Calculated properties

- Zr6CO in R32, (0001) surface, ending in 3 Zr over C, 3 Zr and C: r2SCAN WF 4.22 eV
- cubic Co6InSc12 in Im-3, #204, (301) surface: r2SCAN WF 3.21 eV
- monoclinic CoRh2Se4 in C2/m, #12, (100) surface, top layer Co, then 2 Se: r2SCAN WF 4.12 eV
- Ni5Cu4 in I4/mmm, (001) surface, 5.2 Å film: r2SCAN WF 4.76 eV